## Sr<sub>2</sub>GdO<sub>4</sub> (space group Pbam)
MACE-MPA-0 (machine-learned potential) results
modulus of rigidity (Hill average): 38.63 GPa
polycrystalline Young's modulus (Hill): 100.9 GPa
Poisson's ratio (Voigt–Reuss–Hill average): 0.306
polycrystalline longitudinal sound velocity: 4.946 km s⁻¹
transverse elastic wave velocity in the polycrystal: 2.612 km s⁻¹
Debye temperature from elastic constants: 340.7 K

## BTaO<sub>4</sub> (space group F-43m)
DFT-PBEsol results
modulus of rigidity (Hill average): 37.06 GPa
polycrystalline Young's modulus (Hill): 102.0 GPa
Poisson's ratio (Voigt–Reuss–Hill average): 0.376
polycrystalline longitudinal sound velocity: 6.954 km s⁻¹
transverse elastic wave velocity in the polycrystal: 3.096 km s⁻¹